Computed values

- NiBaO3 (P63mc, hexagonal), +2% biaxial strain in the (10-10) plane, other dimensions held: HSE06+BSE lowest bright exciton energy 2.639 eV
- KPbIrH6 (P3m1): HSE06+BSE lowest bright exciton energy 2.565 eV
- PbPdF6 (R-3, rhombohedral), -2% biaxial strain in the (0001) plane: G0W0+BSE lowest bright exciton energy 4.543 eV, index of refraction n at a wavelength of 589 nm accounting for electron-hole attraction 1.856
- CsRb3Pd2H8 (P-4), at 1 GPa: HSE06+BSE lowest bright exciton energy 3.194 eV